Calculated properties

BaRh3Pb2 (space group P6/mmm, No. 191)
functional: HISS
unit-cell volume (6 atoms): 131.1 Å³

SnGe2SiO8 (space group C2, No. 5)
functional: MACE-MPA-0 (machine-learned potential)
unit-cell volume: 406.0 Å³
number of atoms in the cell: 24

MnFe2Ge2 (space group Pmma, No. 51)
functional: DFT (r2SCAN)
unit cell volume: 140.8 Å³
number of atoms in the cell: 10
volume per atom: 14.08 Å³

SrCaS2 (space group R-3m, No. 166)
functional: DFT (LDA)
unit-cell volume (hexagonal axes): 282.7 Å³
number of formula units Z: 3

Nb2VRu6Zn3 (space group Immm)
functional: PET-OMAD-S (machine-learned potential)
unit-cell volume: 332.2 Å³
number of atoms in the cell: 24
volume per atom: 13.84 Å³

BiOF (space group R-3m)
functional: N12
unit cell volume (hexagonal axes): 274.8 Å³
number of atoms in the cell: 18

Au4Bi2S (space group P21/m, No. 11)
functional: r²SCAN+rVV10
volume of the conventional unit cell (14 atoms): 308.1 Å³

Fe2PdPt (space group Cmmm)
functional: DFT (r2SCAN)
unit cell volume (8 atoms): 110.4 Å³

Na3LiCl4 (space group Pm-3m, No. 221)
functional: DFT (LDA)
unit-cell volume: 155.5 Å³
number of atoms in the cell: 8
volume per atom: 19.43 Å³

PbZnO2 (space group P4mm)
functional: rev-vdW-DF2
volume of the conventional unit cell: 65.46 Å³
number of formula units Z: 1

HfZr3W4Ag4 (space group I4mm, No. 107)
functional: DFT-PBEsol
unit cell volume: 425.1 Å³
number of formula units Z: 2

Hf2Fe2Cu (space group C2/c, No. 15)
functional: DFT (r2SCAN)
unit cell volume: 300.4 Å³
number of atoms in the cell: 20